crystal & symmetry & theory & remark & total magnetic moment [μB/formula unit] \\
\hline
Co2P2O7 & C2/m & r²SCAN & other calculations of this phase find no net moment & 6.00 \\